DFT results

formula, space group, case, method, remark, result
Al2RhTi, P-6m2, -, BEEF-vdW, -, formation energy per atom -0.52 eV/atom
Bi2Ba5OS, P4/mmm, -, r2SCAN shifted to the HSE06 gap with spin–orbit coupling, -, ordinary index n_o at 589 nm (E ⊥ c) 2.96; refractive index n_c at 589 nm 3.13
MoW2V2Ta, Amm2, -, r2SCAN, -, electron-phonon coupling strength λ 0.425; mean free path l_e of conduction electrons at 300 K 7.731 nm
SrCaS2, P63/mmc, -, r2SCAN+rVV10, -, minimum Ca–S interatomic distance 2.86 Å; minimum Sr–S interatomic distance 2.99 Å
BiInS2, Pmc21, (010) surface, r2SCAN+rVV10, -, workfunction 3.99 eV
Al2Ru, I4/mmm, -, r2SCAN with spin–orbit coupling, "The undoped crystal's own electrons and holes change the coefficient by 10 μV/K or more up to 10¹⁹ per cm³ at 300 K, up to 10²⁰ at 600 K and up to 10²⁰ at 900 K, and the second set's often at heavier doping and lower temperature too. Those values hang on the overlap, and on giving electrons and holes the same relaxation time. HSE06 gives these bands a gap of 0.45 eV", "thermopower S (undoped, T = 300 K) 41 uV/K; thermopower S (undoped, T = 600 K) 52 uV/K; thermopower S (undoped, T = 900 K) 63 uV/K"
Al2ZnSeTe3, P1, under uniaxial strain of -0.75% in the [001] direction, r2SCAN+SOC, -, energy difference ΔE with respect to the unstrained lattice 0.303 meV atom⁻¹; uniaxial tensile stress (negative in compression) -0.441 GPa
Si3Ge, Fm-3m, -, PET-OMat-S (machine-learned potential), -, formation energy per atom 0.54 eV/atom
AuS2Br, C222_1, -, HSE06+D3, -, lattice constant a 8.380 Å; b-axis length 11.62 Å; c 4.436 Å; density 5.245 g/cm3; ⟨d_NN⟩ 2.191 Å
Ca2Al2O5, Ima2, -, r2SCAN, -, r2SCAN-calculated ε_inf 3.21
C12H21BrO3, P-1, -, r2SCAN+rVV10, -, electric field gradient V_zz at Br 65.8 ×10²¹ V/m²; EFG asymmetry parameter η at the Br site 0.03; absolute value of the nuclear quadrupole coupling constant of bromine 491 MHz; highest Br NQR frequency 246 MHz
non-crystalline (SiO2)0.947(Al2O3)0.053, -, -, r2SCAN+rVV10, a learned potential made the glass, optical dielectric constant 2.18; relative permittivity ε_r (static) 4.00
SnSrSe2, P4/mmm, -, r2SCAN, -, cell volume per atom 29.2 A^3/atom
WScLaO6, P312, with the lattice vectors of LaAlWO6, GW (G0W0@r2SCAN), -, computed lowest direct band-gap energy E_dir 5.281 eV
rutile SnO2, P42/mnm, Al on Sn's site next to Zn on Sn's site, HSE06, the host may rearrange around Al_Sn–Zn_Sn(-1), pairing energy for E_F = E_v + E_g/2 (isolated defects minus complex) 0.32 eV
AlInSc2N4, C2/m, -, LDA, doubtful, average electron effective mass 0.60 m_e
AlGe, Cmc2_1, -, r2SCAN, -, lightness (L*) 73; a* 7; CIELAB b* -2; C*_ab 7
CdLiFrS2, I-4m2, -, r2SCAN+rVV10, -, hull distance 0.0 meV atom⁻¹; density 5.21 g/cm3; heat of formation with spin-orbit effects included -1.255 eV/atom
Sn2ZnSe4, C2, -, r2SCAN+rVV10, -, elastic constant C44 9.8 GPa; elastic constant C55 12.2 GPa; elastic constant C66 20.9 GPa; elastic constant C15 2.2 GPa; elastic constant C25 -2.6 GPa; elastic constant C35 1.0 GPa
C15 Mg2Th, -, -, r2SCAN, -, electric field gradient V_zz at Th 0.00 ×10²¹ V/m²; electric field gradient V_zz at Mg 0.87 ×10²¹ V/m²; EFG asymmetry parameter η at the Mg site 0.00; absolute value of the nuclear quadrupole coupling constant of magnesium 4.19 MHz; highest Mg NQR frequency 1.26 MHz
Ga3CuAs2Te2, P-4m2, (1 0 0) surface, r2SCAN+rVV10, may be polar, γ_surf 0.70 J m⁻²
SbTeCl, P3m1, -, r2SCAN+rVV10, -, "tellurium 5p band centre (filled states only, valence band top at zero) -2.35 eV; chlorine 3p occupation number per atom 5.5; chlorine 3p band centre (filled states only, valence band top at zero) -3.11 eV"
Ta2.25Mo0.75B2, P4/mbm, random alloy, r2SCAN, -, cell volume per atom 12.2 A^3/atom
Ir4YSr, F-43m, -, r2SCAN, -, mean Bader effective charge Q_B of Sr 1.29 e; mean Bader effective charge Q_B of Y 1.79 e; mean Bader effective charge Q_B of Ir -0.77 e